Computed values

Crystal, Symmetry, System, Theory, Remark, Result, measured
Mg2P2Se6, R-3, Sb_Se defect, r2SCAN+rVV10 with HSE06 band edges, -, number of unpaired electrons per defect of charge +3 0.00; number of unpaired electrons per defect of charge +2 1; number of unpaired electrons per defect of charge 0 1; number of unpaired electrons per defect of charge -1 0.00, -
K2CeCl8, C2/m, -, r2SCAN+rVV10 shifted to the HSE06 gap, -, static refractive index n(0) 1.72; high-frequency relative permittivity 2.95; n(589 nm) 1.78; long-wavelength Δn 0.234; optical birefringence at 589 nm 0.270; Abbe number 14, -
defect-spinel aluminum sulfide, -, "F_S defect, 16h site at (0, 0.01, 0.08)", DD-RSH-CAM, -, ε(1+/0) − E_v 3.02 eV; E_c − ε(1+/0) 0.05 eV, -
tantalum trisulfide (TaS3), P21/m, -, HSE06, -, computed energy gap 0.48 eV, "TaS3 (orthorhombic, C2221): band gap 0.11 eV (charge-density-wave (Peierls) gap 2Δ, below the Peierls transition, magnetic susceptibility vs temperature)"
Rb2EuP2O7, C2/c, -, r2SCAN, -, volume 16.2 Å³ per atom, -
CuZn2AlTe4, I-42m, -, r2SCAN+rVV10 and r2SCAN, -, Fröhlich coupling constant α for electrons 0.196; polaron binding energy E_pol (electron) 5.4 meV; conduction-band polaron mass 0.13 m0; dimensionless Fröhlich hole–phonon coupling constant 0.372; hole polaron binding energy 10 meV; effective longitudinal optical phonon frequency 28 meV, -
Ba6Sc2W3O18, R-3m, -, r2SCAN, -, root-mean-square displacement of Ba along one axis at 298 K 0.080 Å; root-mean-square displacement of Sc along one axis at 298 K 0.063 Å; root-mean-square displacement of W along one axis at 298 K 0.057 Å; root-mean-square displacement of O along one axis at 298 K 0.086 Å, -
amorphous N32Si68 (2.447 g/cc), -, -, r2SCAN+rVV10, a learned potential made the glass, Young's modulus E 149 GPa; mean number of nearest neighbours 3.67; average bond length d_avg 2.065 Å; per-atom formation energy -0.407 eV per atom; hydrostatic pressure -4.3 GPa, -
Ba8Ca, I4/mmm, "(100) surface, 19.1 Å film", PET-MAD-S 1.6 (machine-learned potential), -, surface energy per unit area 0.35 J/m2, -
C4H8N2O3, P21, pressure: 1 GPa, SCAN, -, hole conductivity effective mass (directional harmonic mean) 2.264 m0, -
HgZnTe2, Pna21, absolute temperature 300 K, r2SCAN+rVV10, -, "phonon thermal conductivity in the a direction inside one 100 nm grain 0.52 W/(m·K); lattice thermal conductivity along the b axis within a single 100 nm grain 0.59 W/(m·K); single-grain lattice thermal conductivity κ_l (c axis, 100 nm grain) 0.60 W/(m·K)", -
Ba2Ta3WO12, R-3m, -, r2SCAN+U, -, highest spin moment in any atom-centred sphere 0.46 μB, -
TiGe2O6, C2/c, Ti_i defect, HSE06, -, ε(4+/3+) − E_v 1.77 eV; E_c − ε(4+/3+) 3.36 eV; ε(3+/2+) − E_v 3.87 eV; E_c − ε(3+/2+) 1.26 eV, -
Ba2Ag3GaAl4, P-4m2, -, r2SCAN, -, 4p orbital population per Ga atom (occupied states) 2.5; centre of gravity of the occupied Ga 4p states with respect to the Fermi energy -2.81 eV; 3p orbital population per Al atom (occupied states) 2.5; centre of gravity of the occupied Al 3p states with respect to the Fermi energy -2.33 eV, -
AuCdSb, F-43m, -, r2SCAN, -, G 16.3 GPa; elastic modulus 45.9 GPa; ν 0.41; D_calc 9.94 g/cm³; bulk modulus of elasticity 80.6 GPa; Ranganathan–Ostoja-Starzewski anisotropy index 0.29, -
BiSc3S2Te4, R3m, -, HSE06+D3(BJ), -, computed smallest valence-to-conduction band gap at the same k-point 1.743 eV; hole conductivity effective mass (directional harmonic mean) 0.293 m0, -
calcium-ferrite-type CaGa2O4, Pnma, -, r2SCAN, -, D_calc 5.63 g/cm³; cohesive energy 5.18 eV per atom, -
Ni2Ir, C2/m, -, r2SCAN, -, μ_0M_s 0.69 T; DOS spin polarization at E_F -29 %, -
Y6Sb2AsSe3, C2/m, -, r2SCAN+rVV10, -, intraband plasma frequency 3.64 eV; root-mean-square Fermi velocity 6.19 ×10⁵ m/s; ρ·λ 24.3 ×10⁻¹⁶ Ω m²; min. plasma freq. 3.32 eV; largest intraband plasma frequency 3.94 eV; ρ × λ (best axis) 21.2 ×10⁻¹⁶ Ω m², -
Ba2GdPaO6, C2/m, -, r2SCAN, -, ΔE_hull 0.0 meV atom⁻¹; cohesive energy 6.75 eV per atom; D_calc 7.40 g/cm³; formation enthalpy with spin-orbit coupling -3.612 eV per atom, -
Ni5MnO4(BO3)2, Pmc21, -, r2SCAN+U, -, D_calc 5.28 g/cm³, -
WMoSe4, Cmm2, holes, HSE06+SOC, -, peak relaxation-time-normalized power factor at 300 K with S at least 100 μV K⁻¹ in absolute value 9.6 ×10¹⁰ W/(m K² s), -
SiGe, P-6m2, +0.75% (10-10) biaxial strain, TASK, -, hole conductivity effective mass (directional harmonic mean) 0.197 m0, -
"amorphous Al2O3–MgO–ZrO2 (49.3 mol% Al2O3, 32.8 mol% MgO, 17.9 mol% ZrO2)", -, -, r2SCAN+rVV10, a learned potential made the glass; this method failed its lab check; its conductivities tend to be low, "thermal conductivity (Allen-Feldman, 300 K) 1.32 W/(m·K); thermal diffusivity coefficient at 300 K 0.537 mm²/s", -